## C2H2CuN3 in P-1, no. 2
r²SCAN+rVV10 results
single-crystal elastic constant C11: 36.0 GPa
single-crystal elastic constant C12: 36.3 GPa
single-crystal elastic constant C13: 41.9 GPa
single-crystal elastic constant C22: 62.5 GPa
single-crystal elastic constant C23: 62.9 GPa
single-crystal elastic constant C33: 110 GPa